{"formula": "Ba(PF6)F", "sg": "P-1, #2", "case": "vacancy on the fluorine sublattice, 2i position, fractional coordinates 0.28, 0.59, 0.59", "xc": "DD-RSH-CAM", "(+1/−1) charge transition level above the VBM [eV]": 8.50, "(+1/−1) charge transition level below the CBM [eV]": 4.30}
{"formula": "ThBeSn", "sg": "P6_3/mmc, #194", "xc": "DFT-r2SCAN", "color coordinate L*": 74, "a* (CIELAB colour)": 2, "b* coordinate in CIELAB colour space": 1, "C*": 2}
{"formula": "Ta6Fe5Co", "sg": "Immm", "xc": "DFT-r2SCAN", "E_form [eV atom⁻¹]": -0.1}
{"formula": "Ba6Y2PtRu3O18", "sg": "P3m1, #156", "xc": "r2SCAN and HSE06", "highest LO frequency of the IR-active modes [1/cm]": 800}
{"formula": "Ag2Al2TeS3", "sg": "C2, #5", "case": "for T = 300 K", "xc": "DFT-r2SCAN", "frequency at 50% cumulative lattice thermal conductivity for 100 nm grains [1/cm]": 38, "frequency at 90% cumulative lattice thermal conductivity for 100 nm grains [1/cm]": 368}
{"formula": "sillenite-type Bi12SiO20", "case": "hydrogen interstitial, under the most favorable growth conditions for the defect", "xc": "r2SCAN with HSE06 band edges", "formation energy in the +1 charge state with the Fermi level at the valence band maximum [eV]": -1.47, "formation energy in the -1 charge state with the Fermi level at the valence band maximum [eV]": 4.17}
{"formula": "Ag2BiAlS4", "sg": "Pmn2_1, #31", "xc": "DFT-r2SCAN", "remark": "signs depend on the cell's orientation", "electronic contribution to the electro-optic coefficient r51 [pm/V]": 1.67, "electronic contribution to the electro-optic coefficient r13 [pm/V]": 1.44, "electronic contribution to the electro-optic coefficient r42 [pm/V]": 1.10, "electronic contribution to the electro-optic coefficient r23 [pm/V]": 1.26, "electronic contribution to the electro-optic coefficient r33 [pm/V]": -2.24}
{"formula": "YAu2Al2", "sg": "P4/nmm", "xc": "DFT-r2SCAN", "(ρλ)_max (worst transport axis) [×10⁻¹⁶ Ω m²]": 18.2}
{"formula": "BNH5I", "sg": "Cmc2_1, #36", "xc": "r2SCAN+rVV10", "computed energy band gap [eV]": 4.7}
{"formula": "Sc2PtAg", "sg": "P4/mmm, #123", "xc": "DFT-r2SCAN", "ρ × λ parallel to the c axis [10⁻¹⁶ Ω m²]": 8.835}
{"formula": "GaAlPBi", "sg": "P3m1", "xc": "PET-OMat-S (machine-learned potential)", "lowest ω_opt(Γ) (< 0 if imaginary) [1/cm]": 49.28}
{"formula": "TbFe3(BO3)4", "sg": "R32", "case": "(01-12) surface, ending in O over FeBO (out of TbFeB2O2), O and O, from the bulk band edges", "xc": "DFT-HSE06", "remark": "4f levels left out", "surface EA [eV]": 4.1}